Computed values

intermetallic Ti2Pd2In (space group P4/mbm); r²SCAN; unit-cell volume (10 atoms) 169.4 Å³; volume per atom 16.94 Å³
Pd12O6BrCl11 (space group C2); r²SCAN; conventional cell volume 2408 Å³; number of atoms in the cell 120; volume per atom 20.07 Å³
Ag2AuZn3 (space group R-3m); r²SCAN; cell volume (hexagonal axes) 287.1 Å³; number of formula units Z 3
monoclinic GaTe; rVV10; unit cell volume (24 atoms) 757.7 Å³
Zr3PtRh2Zn3 (space group P-62m); r²SCAN; conventional cell volume (Z = 1) 152.7 Å³; volume per atom 16.97 Å³
RhPd3Si2 (space group P-62m); r²SCAN; unit cell volume (Z = 3) 252.0 Å³
TiAlSi (space group Cmcm); r²SCAN; cell volume (Z = 4) 178.4 Å³; volume per atom 14.87 Å³
Ca3HfTi2Ir3Ga3 (space group Imm2); PET-OMat-S+D3(BJ) (machine-learned potential); volume of the unit cell (Z = 2) 398.3 Å³